Calculated properties

crystal	space group	theory	result
IrRhAl6	#187	r2SCAN	unit-cell volume (Z = 1) 114.0 Å³; volume per atom 14.25 Å³
TaTiNbMo5	#42	HSE06	conventional cell volume (32 atoms) 510.1 Å³
Al4AsP3	#215	PBEsol	cell volume V 168.0 Å³; number of formula units Z 1
LaPd3Pb2	#191	r2SCAN	volume of the conventional unit cell (6 atoms) 135.4 Å³
LiCdFeF6	#163	HSE06	conventional cell volume 220.9 Å³; number of atoms in the cell 18
HfSe2O6	#14	SevenNet-l3i5 (machine-learned potential)	conventional cell volume 302.8 Å³; number of atoms in the cell 18
SrO2	Pa-3	TM	unit-cell volume 191.5 Å³; number of atoms in the cell 12
K2GeTe3	P-1	r²SCAN+rVV10	cell volume (Z = 2) 447.5 Å³; volume per atom 37.29 Å³
PtSi4C4Sn	P3m1	BLYP	volume of the unit cell 137.0 Å³; number of formula units Z 1
AgPo	#194	r2SCAN	unit cell volume (4 atoms) 107.9 Å³
CaHfTa2O8	#3	MACE-MPA-0 (machine-learned potential)	volume of the unit cell 152.8 Å³; number of atoms in the cell 12
ZrCo2Al	#221	EAM (force field)	unit-cell volume 238.0 Å³; number of formula units Z 4
CrCl2	Pnn2	PBEsol	unit cell volume (6 atoms) 127.5 Å³
MoPt2-type VPt2	Immm	MACE-MPA-0 (machine-learned potential)	cell volume V 88.18 Å³; number of formula units Z 2; volume per atom 14.70 Å³
Nb2Hf2C3	R3m	MACE-MPA-0 (machine-learned potential)	cell volume (hexagonal axes) 280.1 Å³; number of formula units Z 3
Cu3Au-type Pd3Sn	-	PET-OMAD-S (machine-learned potential)	volume of the conventional unit cell (4 atoms) 62.68 Å³; volume per atom 15.67 Å³
cubic sodium tungstate	-	HSE06	unit cell volume 768.9 Å³; number of formula units Z 8; volume per atom 13.73 Å³
HfMoSn	#139	PBEsol	unit cell volume 237.0 Å³; number of formula units Z 4
Zr6MnPb2	#189	HSE06	unit cell volume (9 atoms) 197.8 Å³
Cd5SSe4	#160	r2SCAN	unit cell volume (hexagonal axes) 844.0 Å³; number of formula units Z 3
strontium orthostannate (Sr2SnO4)	#64	PBEsol	cell volume V 413.2 Å³; number of atoms in the cell 28
cadmium orthogermanate (Cd2GeO4)	#148	r2SCAN	unit cell volume (hexagonal axes, 126 atoms) 1874 Å³
Mg2Y3Sn	#164	PBEsol	volume of the conventional unit cell (Z = 1) 154.5 Å³; volume per atom 25.75 Å³
Fe3Co3Ga2C	#99	PET-OMat-S (machine-learned potential)	cell volume 100.2 Å³; number of atoms in the cell 9
In3NP2	#44	PET-MAD-S 1.6+D3(BJ) (machine-learned potential)	cell volume V (Z = 2) 258.3 Å³
Lu2Si2S7	C2/m	r2SCAN	unit cell volume 520.1 Å³; number of formula units Z 2
Y3Al3Cr2O12	#230	r²SCAN+U	volume of the conventional unit cell 1789 Å³; number of atoms in the cell 160
LiAlSn2O6	#25	rigid-ion Morse (force field)	unit cell volume (10 atoms) 119.5 Å³
GaAlB2Sb4	#25	HSE06	volume of the unit cell 185.3 Å³; number of formula units Z 1
FeCoNi2	R3m	PBEsol	cell volume V (hexagonal axes) 258.3 Å³; number of formula units Z 6
potassium hexafluoroosmate(V) (KOsF6)	#166	r2SCAN	unit cell volume (hexagonal axes) 363.1 Å³; number of atoms in the cell 24; volume per atom 15.13 Å³
InGaAl2N4	#12	HSE06	volume of the unit cell 153.7 Å³; number of formula units Z 2